formula  symmetry  method  result
orthorhombic Al3PSb2  No. 44  PBEsol  cell volume (12 atoms) 312.1 Å³
B2 IrY  -  LDA  unit-cell volume 37.76 Å³; number of atoms in the cell 2
TiRuNiAl  F-43m  PET-OMAD-S (machine-learned potential)  unit cell volume 208.8 Å³; number of atoms in the cell 16
orthorhombic AlNbO4 (aluminum niobate)  No. 65  SevenNet-l3i5+D3(BJ) (machine-learned potential)  cell volume (Z = 2) 125.9 Å³; volume per atom 10.50 Å³
Zn2SeO  P-4m2  HSE06  volume of the conventional unit cell (Z = 2) 133.1 Å³
Pb(OH)2  C2/c  r2SCAN+rVV10  unit cell volume (Z = 4) 239.8 Å³
tetragonal In2IrNi  No. 123  r²SCAN  volume of the conventional unit cell (4 atoms) 63.84 Å³; volume per atom 15.96 Å³
monoclinic V2NbCl7  No. 12  r2SCAN+U+rVV10  volume of the unit cell 908.0 Å³; number of atoms in the cell 40
monoclinic Hg2MnTe3  No. 8  PET-OMat-S (machine-learned potential)  unit cell volume (Z = 2) 421.1 Å³
orthorhombic Co2FeZr2  No. 71  EAM (force field)  cell volume (10 atoms) 148.7 Å³
trigonal Cu5Pt  No. 164  PET-OMat-S (machine-learned potential)  volume of the conventional unit cell (Z = 1) 76.06 Å³
BiInTe2  R-3m  r2SCAN+rVV10  unit cell volume (hexagonal axes) 393.6 Å³; number of formula units Z 3
CoCuSn2  P-3m1  PBEsol  volume of the conventional unit cell 69.09 Å³; number of formula units Z 1; volume per atom 17.27 Å³
GeTe  Ibam  LDA  unit cell volume (Z = 8) 544.1 Å³; volume per atom 34.01 Å³
cubic InSe (indium monoselenide)  No. 216  RPBE+D3  volume of the conventional unit cell 285.3 Å³; number of formula units Z 4; volume per atom 35.66 Å³
rhombohedral Cd4Mg3S2Se5  No. 160  PBE  unit cell volume (hexagonal axes, Z = 3) 1153 Å³